DFT results

DFT-r2SCAN run on Cu2O in Pn-3m, N on O's site next to a vacancy of O finished: transition level ε(0/−1) measured from the VBM = 0.15 eV
DFT-HSE06 run on TiCu₂Rb₂S₄ in #132, point defect Co_Cu (remark: further charges may be stable) finished: transition level ε(+1/0) measured from the VBM = 0.85 eV, transition level ε(+1/0) measured down from the CBM = 1.78 eV